Calculated properties

According to r2SCAN+rVV10, CsClO2 in Cmcm has a unit-cell volume of 351.7 Å³ and a number of atoms in the cell of 16.

According to r²SCAN, orthorhombic V$_{6}$SnSb in Amm2, #38 has a volume of the conventional unit cell of 248.3 Å³ and a number of atoms in the cell of 16.

According to PET-OMat-S (machine-learned potential), Sr2Zn2InGa5 in C2 has a cell volume of 446.4 Å³ and a number of formula units Z of 2.

According to r²SCAN, orthorhombic Cs$_{2}$NiSb$_{2}$ in Pnma, #62 has a volume of the conventional unit cell (Z = 4) of 806.2 Å³.

According to GGA-PBEsol, Rb15Ag8Tb8CuCl48 in Fmm2 has a volume of the unit cell (320 atoms) of 9331 Å³ and a volume per atom of 29.16 Å³.

According to r²SCAN, Pd has a cell volume of 59.68 Å³ and a number of atoms in the cell of 4.

According to r2SCAN+rVV10, monoclinic C$_{3}$H$_{9}$Al$_{3}$NO$_{14}$P$_{3}$ in Cc, #9 has a unit cell volume (132 atoms) of 1365 Å³.

According to r²SCAN, tetragonal Cd$_{2}$SiO$_{4}$ in I4/mmm, #139 has a unit cell volume of 146.1 Å³ and a number of atoms in the cell of 14.

At the MACE-MPA-0 (machine-learned potential) level, cubic ZnCd$_{3}$S$_{4}$ in P$\bar{4}$3m, #215 shows a volume of the unit cell (8 atoms) of 196.9 Å³.

At the SCAN level, cubic antiperovskite Ni$_{3}$ZnN shows a conventional cell volume (5 atoms) of 51.16 Å³.

According to r2SCAN+rVV10, beta-NiMn has a volume of the conventional unit cell (Z = 1) of 24.62 Å³.

At the PET-OMat-S (machine-learned potential) level, trigonal Cd$_{2}$MgS$_{2}$Se in P3m1, #156 shows a unit cell volume of 158.0 Å³ and a number of atoms in the cell of 6.

According to HISS, cubic TaRhRuCu in F$\bar{4}$3m, #216 has a cell volume V (16 atoms) of 224.4 Å³.

At the GGA-PBEsol level, HfPdPtAu in F222 shows a cell volume V of 260.1 Å³, a number of formula units Z of 4 and a volume per atom of 16.26 Å³.

According to r2SCAN+rVV10, Li2GeVO5 in P4/nmm has a cell volume (18 atoms) of 188.6 Å³.

At the BLYP level, rock-salt ThN in Fm-3m shows a unit cell volume of 144.1 Å³, a number of atoms in the cell of 8 and a volume per atom of 18.01 Å³.

According to mBEEF, orthorhombic PtNi$_{2}$B in Cmcm, #63 has a cell volume V (Z = 4) of 163.5 Å³ and a volume per atom of 10.22 Å³.

At the r²SCAN level, MgGeN2 in I-42d shows a unit cell volume of 187.5 Å³ and a number of formula units Z of 4.

According to MACE-MPA-0 (machine-learned potential), rhombohedral LuTlSSe in R3m, #160 has a unit cell volume (hexagonal axes, Z = 3) of 324.2 Å³ and a volume per atom of 27.02 Å³.

According to r²SCAN, IrBi3 in Im-3 has a volume of the conventional unit cell (32 atoms) of 920.6 Å³ and a volume per atom of 28.77 Å³.

At the r²SCAN level, V2InC in P63/mmc shows a volume of the conventional unit cell (8 atoms) of 106.1 Å³ and a volume per atom of 13.27 Å³.

According to SevenNet-0 (machine-learned potential), MoAs in P63/mmc has a cell volume (4 atoms) of 65.98 Å³ and a volume per atom of 16.49 Å³.

According to HSE, trigonal LiInTe$_{2}$ in P$\bar{3}$m1, #164 has a unit cell volume (Z = 1) of 107.6 Å³.

At the r²SCAN level, WAs4 in C2/c shows a unit-cell volume (Z = 4) of 396.6 Å³.